Simulation summary

With AM05, we obtain for ZrNb2VN4 [P2/m] (spin polarisation off) (remark: doubtful: it includes the strain energy of another functional's geometry) an energy relative to the ferromagnetically initialized configuration of -61.80 meV per V atom.